DFT results

| Crystal | Space group | Case | Functional | Result |
|---|---|---|---|---|
| (221) Mg4VN4 surface | P-1, #2 | outermost layer N, subsurface MgVN, from the bulk band edges | DFT-r2SCAN | surface electron affinity χ 3.07 eV |
| Ti2IrSi2 | P4/mbm, #127 | - | PET-OMat-S (machine-learned potential) | ΔHf -0.91 eV atom⁻¹ |
| Rb2TbTmTe4 | P2/m, #10 | - | r2SCAN+rVV10 | number of 5p electrons per tellurium atom in filled states 4.8; centroid of the occupied Te 5p PDOS (E_VBM = 0) -1.74 eV |
| Mo2Pb3Sb | Fmm2, #42 | - | PET-OMat-S (machine-learned potential) | lowest optical phonon frequency at Γ (imaginary shown as negative) 36.88 cm⁻¹ |